First-principles data

r2SCAN+U gives BiCoO<sub>3</sub> (space group Cc, No. 9) a crystal density of 8.57 g cm⁻³ and a formation energy with respect to competing phases of 91 meV/atom. r2SCAN+U gives NiPtGeO5 (space group Pc) a crystal density of 7.00 g cm⁻³ and a formation energy with respect to competing phases of 337 meV/atom. r2SCAN+rVV10 gives amorphous Si42La34Al24 oxide (remark: a learned potential made the glass) a mass per unit volume of 4.106 g cm⁻³, an elastic modulus (E) of 72.467 GPa, an average coordination number of the cations of 5.175, an average nearest-neighbor bond length of 2.090 Å and an energy of formation of -3.332 eV atom⁻¹. r2SCAN+rVV10 predicts that non-crystalline Si<sub>0.71</sub>Al<sub>0.29</sub>O<sub>1.855</sub> (remark: a learned potential made the glass) has a volumetric mass density of 2.37 g cm⁻³. r2SCAN+rVV10 predicts that non-crystalline HfSiO<sub>x</sub>N<sub>y</sub> (Hf:Si = 62:38, O:N = 63:37) (remark: a learned potential made the glass) has a volumetric mass density of 7.31 g cm⁻³. r2SCAN gives Sr<sub>3</sub>IrO<sub>6</sub> (space group P2<sub>1</sub>/c, No. 14) a crystal density of 6.23 g cm⁻³, a formation energy with respect to competing phases of 14 meV/atom and a cohesive energy per atom of 5.25 eV atom⁻¹. r2SCAN+U+rVV10 predicts that FeRhO<sub>2</sub>(SO<sub>4</sub>) (space group C2, No. 5) has a crystal density of 4.29 g cm⁻³ and a formation energy with respect to competing phases of 144 meV/atom. r2SCAN predicts that LuGaO3 (space group P63cm) has a crystal density of 8.23 g cm⁻³, a formation energy with respect to competing phases of 12 meV/atom and a cohesive energy per atom of 6.13 eV atom⁻¹. Measurements on LuGaO3 (phase not stated) find a density of 8.8 g/cm³. r2SCAN gives Nd<sub>2</sub>Cd<sub>6</sub>O<sub>9</sub> (space group P-31m, No. 162) a crystal density of 6.43 g cm⁻³ and a formation energy with respect to competing phases of 123 meV/atom. r2SCAN predicts that YMg<sub>10</sub>Ag<sub>2</sub> (space group Fmmm, No. 69) has a crystal density of 3.19 g cm⁻³, a formation energy with respect to competing phases of 19 meV/atom, a cohesive energy per atom of 2.18 eV atom⁻¹ and a DOS at E<sub>F</sub> of 0.50 per eV per atom. r2SCAN gives Mg<sub>3</sub>NbCo<sub>8</sub> (space group P3m1, No. 156) a crystal density of 6.77 g cm⁻³. r2SCAN predicts that SiPS (space group Pnma, No. 62) has a crystal density of 2.34 g cm⁻³, a formation energy with respect to competing phases of 87 meV/atom and a cohesive energy per atom of 4.04 eV atom⁻¹. r2SCAN gives Cu<sub>4</sub>SnTe<sub>4</sub> (space group I-42m, No. 121) a crystal density of 6.562 g cm⁻³, a mean NN distance of 2.636 Å, an a of 5.987 Å, a c of 12.47 Å and an average nearest-neighbor distance at the 10-coordinate Sn site of 2.896 Å. r2SCAN predicts that Y<sub>3</sub>NiRh<sub>2</sub> (space group Pnma, No. 62) has a crystal density of 7.04 g cm⁻³, a formation energy with respect to competing phases of 31 meV/atom, a cohesive energy per atom of 5.32 eV atom⁻¹ and a DOS at E<sub>F</sub> of 0.46 per eV per atom. r2SCAN gives Ba<sub>2</sub>AgZn<sub>7</sub> (space group P-4m2, No. 115) a crystal density of 6.27 g cm⁻³. PBEsol predicts that Sc<sub>2</sub>Nb<sub>2</sub>SnC<sub>3</sub> (space group P6<sub>3</sub>/mmc, No. 194) has a crystal density of 6.40 g cm⁻³, a formation energy with respect to competing phases of -43 meV/atom and a DOS at E<sub>F</sub> of 0.23 per eV per atom.